[r2SCAN] Cu4Sr3As4 [P-3m1, no. 164]: mean imaginary part of the interband dielectric function from 800 to 2500 nm = 8.2
[r2SCAN] Sn2Cu2Mg2Sr [R-3m, no. 166]: mean imaginary part of the interband dielectric function from 800 to 2500 nm = 5.6
[r²SCAN+U] rhombohedral NiPrO3: mean imaginary part of the interband dielectric function from 800 to 2500 nm = 6.1
[r2SCAN] PdMoHf6 [I4/mmm, no. 139]: mean imaginary part of the interband dielectric function from 800 to 2500 nm = 44
[r2SCAN] Ru4NbY3 [P4/mmm, no. 123]: mean imaginary part of the interband dielectric function from 800 to 2500 nm = 31
[r2SCAN] RhSc2B6 [Pbam, no. 55]: mean imaginary part of the interband dielectric function from 800 to 2500 nm = 23
[r2SCAN] IrRh3Y2 [R-3m, no. 166]: mean imaginary part of the interband dielectric function from 800 to 2500 nm = 61
[r2SCAN] Al2Cu4ZrHf [P-6m2, no. 187]: mean imaginary part of the interband dielectric function from 800 to 2500 nm = 19